HSEsol gives PuS in P63/mmc (started as wurtzite) a net magnetization of 2.99 Bohr magnetons per atom.

r2SCAN meta-GGA gives Mo3Cr3C in Fd-3m a local magnetic moment on Mo of -0.11 μB.

r2SCAN meta-GGA gives the TlSc3Te5 (10-1) surface in C2/m a surface energy per unit area of 0.36 J/m^2.

r2SCAN meta-GGA gives Ti2CrAu in P4/mmm a K_0 of 138 GPa.

r2SCAN meta-GGA gives K2Tl(CO3)2 in C2/m an unscreened plasma energy of the conduction electrons of 2.20 eV, a lowest bare plasma energy over all polarisations of 0.24 eV, a lowest plasmon excitation energy of 2.04 eV, an interband transition threshold of 2.36 eV, a transparency window width above the plasmon energy of 0.32 eV and a solar-weighted absorptance of an optically thick sample of 75 %.

MACE-MPA-0 (machine-learned potential) gives Sc4FeRu3 in Im-3m an isotropic shear modulus μ (Hill approximation) of 53.83 GPa, a Young's modulus (Voigt–Reuss–Hill average) of 142.3 GPa, a highest zone-center phonon frequency of the computed cell of 217.8 cm-1, an excess enthalpy over a mechanical mixture of Pm-3m ScFe and Pm-3m ScRu of -15.01 meV per atom, a Poisson's ratio from the Hill-averaged bulk and shear moduli of 0.322 and an isotropic aggregate V_P of 5.485 km/s.

r2SCAN meta-GGA gives CaRh2PdC in P4/mmm a density of states at the Fermi energy of 0.18 per eV per atom.

HSE06 + spin-orbit coupling gives electrons in Sr3Al3Ge2SbO14 in P321 a thermoelectric power at 900 K and a carrier density of 1e+18 cm⁻³ of -529 uV/K, a thermoelectric power at 900 K and a carrier density of 1e+19 cm⁻³ of -333 uV/K and a thermoelectric power at 900 K and a carrier density of 1e+20 cm⁻³ of -152 uV/K.

r²SCAN+rVV10 predicts that amorphous Sc36Al35Hf29 oxide (remark: a learned potential made the glass) has a minimum thermal conductivity at 300 K (Cahill-Pohl model) of 1.1 W/mK, a high-temperature amorphous limit of thermal conductivity (Cahill–Pohl) of 1.3 W/mK, a longitudinal sound velocity v_l of 6.02 km/s and a transverse sound velocity v_t of 3.13 km/s.

r²SCAN+rVV10 predicts that La6Bi5Se in C2/m has a mean energy of the filled bismuth 6p states measured from the Fermi level of -2.19 eV, a Se 4p orbital occupancy per atom of 4.6 and a mean energy of the filled selenium 4p states measured from the Fermi level of -4.03 eV.

r²SCAN+U predicts that Mg30ZnNiO32 in P4/mmm has a Zn 3d orbital occupancy per atom of 9.9, a zinc 3d band centre (filled states only, valence band top at zero) of -4.81 eV, a Ni 3d orbital occupancy per atom of 8.2, a nickel 3d band centre (filled states only, valence band top at zero) of -2.80 eV, an O 2p orbital occupancy per atom of 5.5 and an oxygen 2p band centre (filled states only, valence band top at zero) of -2.64 eV.

r²SCAN + spin-orbit coupling gives Cu4Mo5O17 in P-1 (remark: The undoped crystal's own electrons and holes change the coefficient by 10 μV/K or more up to 10¹⁸ per cm³ at 600 K and up to 10²⁰ at 900 K, and the second set's often at heavier doping and lower temperature too. Those values, of which some even have their sign reversed, hang on the gap, and on giving electrons and holes the same relaxation time. r2SCAN usually makes a gap too narrow. HSE06 gives these bands a gap of 1.66 eV; The holes are so heavy that they may hop rather than move in bands, which the calculation assumes) a Seebeck coefficient S of the undoped material at 600 K of -245 uV/K and a Seebeck coefficient S of the undoped material at 900 K of -196 uV/K.

r2SCAN meta-GGA predicts that ordered Zr0.2Ti0.8Mn in P4/mmm has a local magnetic moment on Zr of -0.66 μB.

HSE06 + spin-orbit coupling predicts that holes in Cs2PdI2Cl4 in I4/mmm has a maximum power factor divided by relaxation time at 300 K of 12 ×10¹⁰ W/(m K² s), a maximum power factor divided by relaxation time at 600 K of 32 ×10¹⁰ W/(m K² s) and a maximum power factor divided by relaxation time at 900 K of 49 ×10¹⁰ W/(m K² s).

r²SCAN+rVV10 predicts that C14H20O2S in P1 has an E_form of -0.15 eV per atom.

r²SCAN+U gives NaCoScCl6 in P-31c a paramagnetic Curie temperature θ_p of -0.60 K.

SevenNet-0 (machine-learned potential) predicts that Li2GeSe3 in Imm2 has a lowest Γ-point phonon frequency excluding acoustic modes (imaginary reported as negative) of 50.60 cm-1.

r2SCAN meta-GGA predicts that PtN2 in Pa-3 has an elastic modulus c11 of 766 GPa, an elastic modulus c12 of 98.2 GPa and an elastic modulus c44 of 146 GPa.

HSE06 hybrid DFT predicts that AuNi2InSn4 in P-3m1 (+0.5% biaxial strain in the (11-20) plane) has a theoretical energy band gap of 0.00 eV.

r²SCAN+rVV10 predicts that AgNpCl6 in R-3 has an electron effective mass in the ab plane of 4.9 m_e and a m_e*[001] of 9.2 m_e.

r2SCAN meta-GGA gives V3FeRu4 in R-3m a reflectivity (450 nm) of 63 %, a reflectivity (550 nm) of 61 %, a reflectivity (633 nm) of 61 % and a reflectivity (650 nm) of 61 %.

RPA@r²SCAN predicts that BScN2 in P-3m1 has an E_form of -0.76 eV per atom.

r²SCAN+rVV10 predicts that C11H10Br2O3 in P21 has an electron effective mass along the b axis of 2.1 m_e and an electron effective mass along a of 3.1 m_e.

r2SCAN meta-GGA gives OsMnSn4 in I422 (remark: doubtful: it includes the strain energy of another functional's geometry) an E_form of 0.05 eV per atom.